Computed values

We ran DFT-PBE on HfNi<sub>2</sub>Sb (space group P6<sub>3</sub>/mmc) and found that its unit-cell volume is 127.3 Å³ and its number of atoms in the cell is 8.
We ran DFT-PBEsol on La2TiGaO6 (space group P4/mmm) and found that its unit-cell volume is 117.8 Å³, its number of atoms in the cell is 10 and its volume per atom is 11.78 Å³.
We ran r2SCAN+rVV10 on AsSc<sub>3</sub>Te<sub>3</sub> (space group P2<sub>1</sub>/m) and found that its unit-cell volume (14 atoms) is 373.4 Å³ and its volume per atom is 26.67 Å³.
When CdLu<sub>6</sub>SiZn<sub>4</sub> (space group Cmmm) is calculated with DFT-HSE06, the unit-cell volume is 523.2 Å³ and the number of formula units Z is 2.
When TiAl3-type InPd<sub>3</sub> is calculated with DFT-PBEsol, the unit-cell volume is 125.1 Å³ and the number of atoms in the cell is 8.
We ran DFT-r2SCAN on Cu<sub>2</sub>La<sub>2</sub>Sc (space group P4/mbm) and found that its unit-cell volume (Z = 2) is 245.7 Å³.
We ran DFT-r2SCAN on Co<sub>2</sub>FeSn (space group P4/mmm) and found that its unit-cell volume is 53.32 Å³, its number of atoms in the cell is 4 and its volume per atom is 13.33 Å³.
When RbSiH3 (space group P21/m) is calculated with rSCAN, the unit-cell volume (Z = 2) is 181.4 Å³.
When InPd<sub>5</sub> (space group P2/m) is calculated with PET-OMAD-S (machine-learned potential), the unit-cell volume (Z = 1) is 91.41 Å³.
We ran DFT-r2SCAN on Rh<sub>5</sub>Ru (space group P2/m) and found that its unit-cell volume is 82.06 Å³ and its number of atoms in the cell is 6.
When Al<sub>2</sub>FeIr<sub>2</sub>MnTa<sub>2</sub> (space group P-4m2) is calculated with HSE12, the unit-cell volume is 112.5 Å³, the number of formula units Z is 1 and the volume per atom is 14.06 Å³.
We ran MACE-MPA-0 (machine-learned potential) on AsBeHMg (space group P3m1) and found that its unit-cell volume is 52.17 Å³ and its number of atoms in the cell is 4.